Simulation summary

When NpReB$_{4}$ in #65 is calculated with r²SCAN, the E$_{coh}$ is 6.69 eV/atom and the N(E$_{F}$) is 0.29 per eV per atom.